{"formula": "Li2SnGeSe4", "sg": "Cm", "xc": "r²SCAN+rVV10", "energy above the convex hull [meV/atom]": 14, "energy of cohesion [eV atom⁻¹]": 3.47, "D_calc [g/cm^3]": 4.47, "formation enthalpy with spin-orbit coupling [eV atom⁻¹]": -0.769}
{"formula": "NaSr4F10", "sg": "C2/m", "xc": "DFT-r2SCAN", "energy above the convex hull [meV/atom]": 14, "energy of cohesion [eV atom⁻¹]": 4.91, "D_calc [g/cm^3]": 4.01}
{"formula": "Sr2La2CuTi3O12", "sg": "P4/mmm", "xc": "r²SCAN+U", "energy above the convex hull [meV/atom]": 36, "D_calc [g/cm^3]": 5.58}
{"formula": "Sr4Bi6Se13", "sg": "P21/m", "xc": "r²SCAN+rVV10", "energy above the convex hull [meV/atom]": 0.0, "energy of cohesion [eV atom⁻¹]": 3.65, "D_calc [g/cm^3]": 6.55, "formation enthalpy with spin-orbit coupling [eV atom⁻¹]": -1.054}
{"formula": "Ba2PI", "sg": "R-3m", "xc": "r²SCAN+rVV10", "energy above the convex hull [meV/atom]": 0.0, "energy of cohesion [eV atom⁻¹]": 4.07, "D_calc [g/cm^3]": 4.50, "formation enthalpy with spin-orbit coupling [eV atom⁻¹]": -1.705, "experimental value": "density 4.48 g/cm³ (anti-α-NaFeO2 type)"}
{"formula": "Li2NiCoF6", "sg": "R3", "xc": "r²SCAN+U", "energy above the convex hull [meV/atom]": 14, "D_calc [g/cm^3]": 4.00}
{"formula": "Ba2La2NiW2O12", "sg": "R-3m", "xc": "r²SCAN+U", "energy above the convex hull [meV/atom]": 20, "D_calc [g/cm^3]": 7.69}
{"formula": "Mg2TiO4", "sg": "C2", "xc": "DFT-r2SCAN", "energy above the convex hull [meV/atom]": 10, "energy of cohesion [eV atom⁻¹]": 5.94, "D_calc [g/cm^3]": 3.55, "experimental value": "Mg2TiO4 (Fd-3m): density 3.52 g/cm³ (single crystal, synthetic octahedral crystals, specific gravity)"}
{"formula": "Sr-fresnoite (Sr2TiSi2O8)", "xc": "DFT-r2SCAN", "energy above the convex hull [meV/atom]": 36, "energy of cohesion [eV atom⁻¹]": 6.36, "D_calc [g/cm^3]": 3.81}
{"formula": "CuICl", "sg": "P-1", "xc": "r²SCAN+rVV10", "energy above the convex hull [meV/atom]": 14, "energy of cohesion [eV atom⁻¹]": 2.77, "D_calc [g/cm^3]": 4.70, "formation enthalpy with spin-orbit coupling [eV atom⁻¹]": -0.470}
{"formula": "TlFe2Cl6", "sg": "C2", "xc": "r²SCAN+U+rVV10", "energy above the convex hull [meV/atom]": 98, "D_calc [g/cm^3]": 3.28, "formation enthalpy with spin-orbit coupling [eV atom⁻¹]": -1.032}
{"formula": "CsK2BiCl6", "sg": "C2/c", "xc": "r²SCAN+rVV10", "energy above the convex hull [meV/atom]": 0.0, "energy of cohesion [eV atom⁻¹]": 3.25, "D_calc [g/cm^3]": 3.41, "formation enthalpy with spin-orbit coupling [eV atom⁻¹]": -1.900}
{"formula": "PbTeF6", "sg": "P21/c", "xc": "DFT-r2SCAN", "energy above the convex hull [meV/atom]": 0.0, "energy of cohesion [eV atom⁻¹]": 3.69, "D_calc [g/cm^3]": 6.08, "formation enthalpy with spin-orbit coupling [eV atom⁻¹]": -2.334, "experimental value": "PbTeF6 (phase not stated): density 6.04 g/cm³ (powder, monoclinic, calculated from lattice parameters)"}
{"formula": "Na4US5", "sg": "I4/m", "xc": "DFT-r2SCAN", "energy above the convex hull [meV/atom]": 31, "energy of cohesion [eV atom⁻¹]": 3.90, "D_calc [g/cm^3]": 3.67, "formation enthalpy with spin-orbit coupling [eV atom⁻¹]": -1.463}
{"formula": "Cs2PtTeO6", "sg": "P-3m1", "xc": "DFT-r2SCAN", "energy above the convex hull [meV/atom]": 0.0, "energy of cohesion [eV atom⁻¹]": 3.92, "D_calc [g/cm^3]": 5.84, "formation enthalpy with spin-orbit coupling [eV atom⁻¹]": -1.286}
{"formula": "Ag3CrO4Cl", "sg": "P4/nmm", "xc": "DFT-r2SCAN", "energy above the convex hull [meV/atom]": 4, "energy of cohesion [eV atom⁻¹]": 3.80, "D_calc [g/cm^3]": 5.54}
{"formula": "BaF2", "sg": "P-62m", "xc": "DFT-r2SCAN", "energy above the convex hull [meV/atom]": 24, "energy of cohesion [eV atom⁻¹]": 5.42, "D_calc [g/cm^3]": 5.46, "experimental value": "BaF2 (Fm-3m): cohesive energy 366.7 kcal/mol, density 4.89 g/cm³ (undoped)"}
{"formula": "CsRb2YF6", "sg": "C2/m", "xc": "DFT-r2SCAN", "energy above the convex hull [meV/atom]": 32, "energy of cohesion [eV atom⁻¹]": 4.70, "D_calc [g/cm^3]": 3.76}
{"formula": "Pb3BrCl5", "sg": "C2/m", "xc": "r²SCAN+rVV10", "energy above the convex hull [meV/atom]": 88, "energy of cohesion [eV atom⁻¹]": 3.24, "D_calc [g/cm^3]": 4.83, "formation enthalpy with spin-orbit coupling [eV atom⁻¹]": -1.210}
{"formula": "Cs2K5O2Cl3", "sg": "I4/mmm", "xc": "r²SCAN+rVV10", "energy above the convex hull [meV/atom]": 18, "energy of cohesion [eV atom⁻¹]": 3.07, "D_calc [g/cm^3]": 2.81}
{"formula": "LaAl3Br12", "sg": "P3121", "xc": "r²SCAN+rVV10", "energy above the convex hull [meV/atom]": 14, "energy of cohesion [eV atom⁻¹]": 3.57, "D_calc [g/cm^3]": 3.46}
{"formula": "K5NaBr6", "sg": "C2/m", "xc": "r²SCAN+rVV10", "energy above the convex hull [meV/atom]": 11, "energy of cohesion [eV atom⁻¹]": 3.16, "D_calc [g/cm^3]": 2.89}
{"formula": "CsCdI3", "sg": "C2/m", "xc": "r²SCAN+rVV10", "energy above the convex hull [meV/atom]": 16, "energy of cohesion [eV atom⁻¹]": 2.44, "D_calc [g/cm^3]": 4.58, "formation enthalpy with spin-orbit coupling [eV atom⁻¹]": -1.130}
{"formula": "Ba3V4S13", "sg": "C2/c", "xc": "r²SCAN+rVV10", "energy above the convex hull [meV/atom]": 110, "energy of cohesion [eV atom⁻¹]": 4.65, "D_calc [g/cm^3]": 3.25}
{"formula": "Na2BaH4", "sg": "Cmcm", "xc": "r²SCAN+rVV10", "energy above the convex hull [meV/atom]": 64, "energy of cohesion [eV atom⁻¹]": 2.37, "D_calc [g/cm^3]": 2.72}
{"formula": "K(H2)(SH)", "sg": "Pmc21", "xc": "r²SCAN+rVV10", "energy above the convex hull [meV/atom]": 43, "energy of cohesion [eV atom⁻¹]": 2.71, "D_calc [g/cm^3]": 1.27}
{"formula": "RbLi2TaSe4", "sg": "Ama2", "xc": "r²SCAN+rVV10", "energy above the convex hull [meV/atom]": 21, "energy of cohesion [eV atom⁻¹]": 4.12, "D_calc [g/cm^3]": 4.22, "formation enthalpy with spin-orbit coupling [eV atom⁻¹]": -1.222}
{"formula": "Sr4Mn3O10", "sg": "Cmce", "xc": "r²SCAN+U", "energy above the convex hull [meV/atom]": 4, "D_calc [g/cm^3]": 5.24}
{"formula": "KGdZnTe3", "sg": "Cmcm", "xc": "r²SCAN+rVV10", "energy above the convex hull [meV/atom]": 15, "energy of cohesion [eV atom⁻¹]": 3.66, "D_calc [g/cm^3]": 5.45, "formation enthalpy with spin-orbit coupling [eV atom⁻¹]": -1.248}
{"formula": "AgCrHfS4", "sg": "P2/m", "xc": "DFT-r2SCAN", "energy above the convex hull [meV/atom]": 28, "energy of cohesion [eV atom⁻¹]": 4.68, "D_calc [g/cm^3]": 5.42, "formation enthalpy with spin-orbit coupling [eV atom⁻¹]": -1.169}
{"formula": "LaGd(PO4)2", "sg": "I-4m2", "xc": "DFT-r2SCAN", "energy above the convex hull [meV/atom]": 35, "energy of cohesion [eV atom⁻¹]": 6.36, "D_calc [g/cm^3]": 5.13}
{"formula": "NaCdPuCl6", "sg": "P-31c", "xc": "r²SCAN+U", "energy above the convex hull [meV/atom]": 27, "D_calc [g/cm^3]": 3.92}